First-principles data

crystal & space group & method & B [GPa] \\
\hline
SnOF2 & Pca21, no. 29 & r²SCAN+rVV10 & 56.4 \\
CsOH & Pnma & r2SCAN meta-GGA & 21.7 \\
C2H4F2O6Pb2S2 & C2/c & r²SCAN+rVV10 & 45.4 \\
stibiocolumbite (NbSbO4) & - & r2SCAN meta-GGA & 70.9 \\
Rb5AgO2S & P4/mmm, no. 123 & r²SCAN+rVV10 & 25.6 \\
LiMgPdSn-type VFeCoSi & - & r2SCAN meta-GGA & 242 \\
Sr4ZnTi3O12 & Im-3m & r2SCAN meta-GGA & 158 \\
Ca6N2Te3 & R-3c, no. 167 & r²SCAN+rVV10 & 51.5 \\